First-principles data

Q: What does hybrid DFT (HSE06) give for CrVO4-type TiPO₄?
A: The net magnetic moment is 0.00 μB/formula unit.

Task: estimate the r2SCAN+rVV10 result for LiZrS2 [R-3m].
Answer: net magnetic moment 0.00 μB/formula unit